1. V8NiPd2Pt in C2/m: HSE03 average DOS within approximately ±0.4 eV of the Fermi level 0.818 states/eV per atom
2. La4SnGeTe2 in P2/m: r²SCAN+rVV10 Te 5s PDOS at E_F (states/eV/Te atom) 0.00, Te 5p PDOS at E_F (states/eV/Te atom) 0.039
3. CaZn2AlSi in Imm2: r²SCAN resistivity temperature coefficient α at 300 K 0.38 % per K, volume resistivity at 77 K 1.6 μΩ·cm, resistivity of a 8 nm nanowire along the most favorable of the three axes at 300 K 21 μΩ·cm, current-weighted average electron MFP ⟨ℓ⟩ at 300 K 18 nm, Drude relaxation time at 300 K 17 fs, carrier thermal conductivity at 300 K according to the Wiedemann–Franz law 61 W/m-K
4. BiGeTe3 in R-3: r²SCAN+rVV10 average volume per atom 34 Å^3/atom
5. TlLuTe2 in R-3m, Lu-site Pm, at the chemical potential limit most favorable to the defect: r²SCAN+rVV10 with HSE06 band edges formation energy E_f of the defect with charge 0 for a Fermi level at the top of the valence band 0.09 eV
6. MgMnV4O12 in C2: r²SCAN+U average electron effective mass 11.00 mₑ
7. CaCrF5 in Immm: r²SCAN+U D_calc 3.06 g/cm³
8. Ti5AlBi in I4/mmm: r²SCAN D_calc 6.18 g/cm³, signed distance to the hull of all other phases (positive above) 34 meV atom⁻¹, cohesive energy E_c 4.43 eV per atom, D(E_F) 0.74 per eV per atom
9. RhZn6 in Cmmm: r²SCAN bulk modulus B_0 111 GPa
10. VNiPd2As2 in Pmc21: r²SCAN largest local spin moment inside an integration sphere 1.76 μB, total energy of the lowest non-AM ordering minus that of the lowest AM ordering -42 meV per magnetic atom
11. ZrCo2In in Fm-3m: rev-vdW-DF2+SOC total magnetic moment per atom 0.3 μB per atom
12. SrAgGa2 in Cmcm: r²SCAN shear modulus 32.3 GPa, elastic modulus (E) 80.6 GPa, ν 0.25, D_calc 6.33 g/cm³, bulk modulus under hydrostatic loading 52.6 GPa, elastic anisotropy (universal index) 0.20
13. Sr3S2I2 in C2/m: HSE06 theoretical direct gap E_g^dir 4.24 eV, theoretical band gap including spin-orbit coupling 3.84 eV, theoretical E_g^dir (with SOC) 4.10 eV
14. AuSbO3 in C2/m, for T = 300 K: r²SCAN median group velocity of heat-carrying phonons along the direction of lowest thermal conductivity 1.9 km/s, median relaxation time τ of the heat carriers in the most thermally resistive direction 20 ps
15. Fe3Ir3Co8 in Cmmm, -3% uniaxial strain parallel to [010]: PBEsol+DMFT largest lasting magnetic moment of any d shell in the paramagnetic regime 1.674 μB, highest instantaneous on-site magnetic moment of the d electrons 2.341 μB, QP mass enhancement 2.216
16. TaPdGa in I4mm: r²SCAN σ_abs/V for a small spherical nanoparticle in water at λ = 400–700 nm 12 μm²/μm³, σ_abs/V for a small spherical nanoparticle in water at λ = 700–1350 nm 4.4 μm²/μm³
17. Cu2GaAlTe2Se2 in C2: mBEEF average electron effective mass 0.12 mₑ
18. HfTeO5 in C2/c: r²SCAN D_calc 7.34 g/cm³, signed distance to the hull of all other phases (positive above) -24 meV atom⁻¹, cohesive energy E_c 5.45 eV per atom
19. KTl(CN)4 in I41/a, (100) surface: r²SCAN+rVV10 specific surface energy 0.2 J m-2
20. CuNbO3F in P-1: r²SCAN largest local spin moment inside an integration sphere 0.69 μB
21. C15H14N2O4 in C2/c: r²SCAN+rVV10 mean Bader charge on carbon atoms 0.42 e, mean Bader charge on hydrogen atoms 0.08 e, mean Bader charge on oxygen atoms -1.19 e, mean Bader charge on nitrogen atoms -1.30 e
22. monoclinic Na3FeF6: r²SCAN+U Θ_CW -1.3 K
23. AsTeAt in P3m1: r²SCAN+rVV10 shifted to the HSE06 gap theoretical absorption threshold measured from the band-gap energy 0.15 eV, direct optical absorption onset E_onset at 10 μm⁻¹ 1.44 eV, direct absorption coefficient at 589 nm 51 per μm, ideal PCE at 0.5 μm absorber thickness (direct transitions only) 28.6 %
24. CaCuAgSn2 in I-4m2: r²SCAN ⟨V_Bader⟩(Ca) 15.8 Å^3, ⟨V_Bader⟩(Cu) 18.3 Å^3, ⟨V_Bader⟩(Ag) 22.9 Å^3, ⟨V_Bader⟩(Sn) 29.1 Å^3